{"formula": "Al5InP6", "sg": "C222", "xc": "r2SCAN", "unit-cell volume [Å³]": 509.9, "number of formula units Z": 2}
{"formula": "LiTiSbO5", "sg": "P-1", "xc": "r2SCAN", "unit-cell volume (Z = 2) [Å³]": 190.2, "volume per atom [Å³]": 11.89}
{"formula": "CInTi2 MAX phase", "xc": "PBE0", "volume of the conventional unit cell (8 atoms) [Å³]": 118.6}
{"formula": "Pb3Se2S", "sg": "Cmcm", "xc": "r2SCAN+rVV10", "cell volume V [Å³]": 661.0, "number of atoms in the cell": 24}
{"formula": "trirutile-type manganese(II) antimonate", "xc": "r2SCAN", "cell volume [Å³]": 210.4, "number of atoms in the cell": 18, "volume per atom [Å³]": 11.69}
{"formula": "silver(I) cyanate", "sg": "P21/m", "xc": "r2SCAN+rVV10", "cell volume [Å³]": 112.2, "number of atoms in the cell": 8}
{"formula": "BaFeO4Si", "sg": "P21", "xc": "r2SCAN+U", "unit-cell volume [Å³]": 212.9, "number of atoms in the cell": 14}
{"formula": "CoGaNi2", "sg": "P4/mmm", "xc": "r2SCAN", "unit cell volume (4 atoms) [Å³]": 45.31}